DFT-r2SCAN run on (010)-oriented TiGe2 contact on (001)-oriented germanium, with tin substituted for germanium at the interface, at a coverage of 1.24 × 10¹⁴ atoms cm⁻² (remark: the contact is strongly strained; an idealized interface; this method failed its lab check) finished: energy with respect to the main interfacial site when replacing Ge in the germanium interior = 0.35 eV, energy at the substitutional site in the seventh Ge atomic layer relative to the main interface site = 0.34 eV, site energy when replacing a host atom in the third germanium atomic layer, with the main interface site taken as zero = 0.15 eV, substitutional impurity energy in the second atomic plane of germanium, referenced to the principal interface site = 0.03 eV, relative energy E_rel on a lattice site in the 1st atomic plane of Ge (main interface site taken as zero) = 0.00 eV, dopant energy on the Ge sublattice deep inside TiGe2, relative to the primary interface site = 0.40 eV
DFT-r2SCAN run on Al in place of Ga or In at the interface of In0.5Ga0.5P on GaAs(001), 1.56×10¹⁴ per cm² finished: dopant energy on the In sublattice deep inside In0.5Ga0.5P, relative to the primary interface site = -0.05 eV, dopant energy on the Ga sublattice deep inside In0.5Ga0.5P, relative to the primary interface site = -0.07 eV
DFT-r2SCAN run on In in place of Si at the interface of SiO2 on Si(001), abrupt model, 1.69×10¹⁴ per cm² (remark: energies inside the insulator are largely the cost of charging the slab; an idealized interface; this method failed its lab check) finished: energy of an interstitial in bulk SiO2 relative to the main interface site = 0.91 eV